Q: What does r2SCAN with spin–orbit coupling give for holes in the valence band of Cd1 Te2 Zn1 [Cm]?
A: The (PF/τ)_max (300 K, abs(S) ≥ 100 μV/K) is 4.9 ×10¹⁰ W/(m K² s).